crystal; space group; theory; result
rhombohedral VSiC2; R3m, rhombohedral; DFT (PBEsol); "cell volume V (hexagonal axes) 129.9 Å³; number of atoms in the cell 12; volume per atom 10.82 Å³"
tetragonal Rb2AuInI6; P4/mmm, tetragonal; DFT (PBE); "cell volume V (Z = 1) 426.4 Å³; volume per atom 42.64 Å³"